DFT results

Compound, Space group, Theory, Remark, Decomposition energy per O2 released [eV per molecule]
monoclinic WFeSrBaO6, Cm, r2SCAN+U, the crystal is unstable, 6.14